Simulation summary

1. amorphous Si0.72Al0.28O0.99N0.58: r2SCAN+rVV10 (remark: a learned potential made the glass) density 2.742 g/cm³, Young's modulus 142.633 GPa, mean coordination of the cations 4.008, mean bond length 1.714 Å, formation energy -2.226 eV/atom
2. 8H-zinc sulfide, S self-interstitial, defect formation energy minimized over growth conditions: r2SCAN with HSE06 band edges (remark: further charges may be stable) formation energy with Fermi level at valence band top (charge +1) 1.57 eV, formation energy with Fermi level at valence band top (charge 0) 2.25 eV, formation energy with Fermi level at valence band top (charge -1) 5.81 eV, formation energy with Fermi level at valence band top (charge -2) 8.41 eV
3. cubic Cu(110)/cubic BP(110) interface: r2SCAN+rVV10 shortest distance across 2.09 Å, interface dipole -0.90 eV
4. Ta(110) on ZrSi2(001) (C49 structure): r2SCAN+rVV10 spacing 2.15 Å
5. Mg3MnNi2 (Fd-3m, No. 227): r2SCAN (remark: without LO-TO splitting) top optical phonon 304 cm⁻¹
6. BiIrSe (P213), P on Se's site, in the growth that favours it most: r2SCAN with HSE06 band edges formation energy with Fermi level at valence band top (charge 0) 1.41 eV, formation energy with Fermi level at valence band top (charge -1) 1.41 eV
7. Cd2GeSiAs4 (I-4, No. 82), substitutional C on the As site: HSE06 transition level above valence band (0/-1) 0.02 eV, transition level below conduction band (0/-1) 0.99 eV
8. NiRhP (P4/nmm, No. 129): r2SCAN mean phonon frequency (Ni) 224 cm-1, mean phonon frequency (Rh) 152 cm-1, mean phonon frequency (P) 322 cm-1
9. Mg6Sn2Si (Immm, No. 71): r2SCAN mean electronic permittivity 14.49
10. HfZr2N (R-3m, No. 166): r2SCAN shear modulus 74.7 GPa, Young's modulus 191 GPa, Poisson ratio 0.28, density 8.72 g/cm³, hydrostatic bulk modulus 142 GPa, universal anisotropy index 2.2
11. K2Na2NpS4 (C2/m, No. 12): r2SCAN+rVV10 mean electron mass 9.30 electron masses
12. amorphous B63C7H18N12 (1.759 g/cm3): r2SCAN+rVV10 (remark: a learned potential made the glass) harmonic heat capacity (100 K) 0.202 J/(g K), harmonic heat capacity (150 K) 0.413 J/(g K), harmonic heat capacity (200 K) 0.652 J/(g K), harmonic heat capacity (250 K) 0.892 J/(g K), harmonic heat capacity (300 K) 1.11 J/(g K), harmonic heat capacity (400 K) 1.47 J/(g K)
13. CaCdPH (P63mc): r2SCAN mean electron mass 0.47 electron masses
14. Ba2Zn(BO3)2 (C2/m, No. 12): r2SCAN mean Bader basin volume (Ba) 21.7 Å³, mean Bader basin volume (Zn) 9.1 Å³, mean Bader basin volume (B) 1.6 Å³, mean Bader basin volume (O) 13.9 Å³
15. Y6BiP2Te3 (C2/m): r2SCAN+rVV10 band centre from the Fermi level (filled shells, P 3p) -3.41 eV, electrons per atom (filled shells, Te 5s) 1.6, band centre from the Fermi level (filled shells, Te 5s) -12.33 eV, electrons per atom (filled shells, Te 5p) 4.6, band centre from the Fermi level (filled shells, Te 5p) -3.97 eV
16. tetragonal Ni3P(110)/hexagonal Ba4Ta2O9(0001) interface: r2SCAN+rVV10 (remark: this method failed a lab check: work of separation) work of separation 0.37 J/m²
17. Co3In2O8 (C2/m, No. 12): r2SCAN volume 10 Å³ per atom
18. AcRhF7 (P2_1, No. 4): r2SCAN mean field temperature 14 K, Curie Weiss temperature -13 K, magnon bandwidth 7.1 meV, fastest magnon speed 5.7 km/s
19. Rb2GeBr3Cl2I (P1, No. 1): PET-MAD-S 1.6 (machine-learned potential) volume 33 Å³ per atom
20. C12H11N3O (P21): r2SCAN+rVV10 nearest neighbours (H–N) 1.01 Å, nearest neighbours (C–H) 1.08 Å, nearest neighbours (O–N) 1.26 Å, nearest neighbours (N–N) 1.28 Å, nearest neighbours (C–N) 1.37 Å
21. Ni2(m-dobdc) (C8H2Ni2O6): r2SCAN+rVV10 mean Bader charge (Ni) 1.35 e, mean Bader charge (H) 0.10 e, mean Bader charge (C) 0.57 e, mean Bader charge (O) -1.24 e
22. RbAuBr3 (C2/m): r2SCAN+rVV10 electron mass (along c) 0.085 m_e, electron mass (along b) 0.24 m_e
23. Cu6GaSn (P-6m2): r2SCAN mean Bader basin volume (Cu) 12.3 Å³, mean Bader basin volume (Ga) 13.9 Å³, mean Bader basin volume (Sn) 17.1 Å³
24. LaRh2SbP (P4/nmm, No. 129): r2SCAN colour CIELAB (L*) 72, colour CIELAB (a*) 4, colour CIELAB (b*) 0.00, colour CIELAB (C*) 4